Calculated properties

Cu2CdSiS2Te2 (C2) by DFT (PBEsol) → lowest Γ-point phonon frequency excluding acoustic modes (imaginary reported as negative) 50.12 cm⁻¹
Zr4Zn3In (#123) by DFT (PBEsol) → lowest Γ-point phonon frequency excluding acoustic modes (imaginary reported as negative) 104.9 cm⁻¹, phonon-limited basal-plane resistivity at room temperature 26.47 micro-ohm cm, phonon-limited electrical resistivity ρc at room temperature 40.19 micro-ohm cm, e-ph coupling constant 0.423, 300 K electron mean free path 5.694 nm
CsRbPb2STe2 (Cm), +1.8% shear strain between [001] and [010] by DFT (r2SCAN) → lowest Γ-point phonon frequency excluding acoustic modes (imaginary reported as negative) 19.91 cm⁻¹, ⟨ε∞⟩ 6.102, directionally averaged long-wavelength refractive index 2.470
PbGe7 (#121) by PET-OMat-S (machine-learned potential) (remark: metallic, and in good metals electrons carry most of the heat; the lattice part leaves out scattering by electrons, so may be too high) → lowest Γ-point phonon frequency excluding acoustic modes (imaginary reported as negative) 53.00 cm⁻¹, orientation-averaged phonon thermal conductivity at room temperature 12.36 W m-1 K-1, lattice thermal conductivity κ⊥ (normal to c) at room temperature 13.21 W m-1 K-1, c-axis phonon thermal conductivity κph at room temperature 10.65 W m-1 K-1, direction-averaged lattice contribution to the thermal conductivity at room temperature with every element isotopically pure 12.90 W m-1 K-1
V3Ag4 (#191) by hybrid DFT (HSE06) → lowest Γ-point phonon frequency excluding acoustic modes (imaginary reported as negative) -156.3 cm⁻¹
PtSnO (#156) by rVV10 → lowest Γ-point phonon frequency excluding acoustic modes (imaginary reported as negative) 104.3 cm⁻¹
K3VO4 (tripotassium orthovanadate) (#121), -2% biaxial strain in the (001) plane by DFT (r2SCAN) → lowest Γ-point phonon frequency excluding acoustic modes (imaginary reported as negative) 51.46 cm⁻¹, ⟨ε∞⟩ 2.493, directionally averaged long-wavelength refractive index 1.579, double refraction (ne − no) 0.008
LiCaZnF6 (#149) by DFT (r2SCAN) → lowest Γ-point phonon frequency excluding acoustic modes (imaginary reported as negative) 115.5 cm⁻¹
MgCu2GeSe4 (#121), +3% uniaxial strain along [001] by PET-OMat-S (machine-learned potential) → lowest Γ-point phonon frequency excluding acoustic modes (imaginary reported as negative) 57.55 cm⁻¹
BaLu2Se4 (#227) by r2SCAN+D3(BJ)-ATM → lowest Γ-point phonon frequency excluding acoustic modes (imaginary reported as negative) 44.08 cm⁻¹, ⟨ε∞⟩ 5.260, directionally averaged long-wavelength refractive index 2.293, double refraction (ne − no) 0.000
CdAl2SnO6 (#164) by SevenNet-0+D3(BJ) (machine-learned potential) → lowest Γ-point phonon frequency excluding acoustic modes (imaginary reported as negative) 61.78 cm⁻¹
Na2ScO6I (#148) by MACE-MPA-0 (machine-learned potential) → lowest Γ-point phonon frequency excluding acoustic modes (imaginary reported as negative) 56.30 cm⁻¹